{"formula": "Ge11C", "sg": "P3m1", "xc": "optPBE-vdW", "unit-cell volume [Å³]": 265.3, "number of atoms in the cell": 12}
{"formula": "TaOF3", "sg": "Cmcm", "xc": "r2SCAN+rVV10", "unit-cell volume (Z = 8) [Å³]": 510.0}